First-principles data

| formula | symmetry | functional | spin magnetic moment μ_S on the vanadium atom [Bohr magnetons] |
|---|---|---|---|
| C40 Si2V | P6422 | rVV10 | 0.00 |